First-principles data

## U2PH2Se (P-3m1)
DFT-r2SCAN results
E_f: -1.1 eV per atom

## ScxMn1−xS (x = 0.75) (No. 225), configurationally random alloy
DFT-r2SCAN results
E_f: -1.8 eV per atom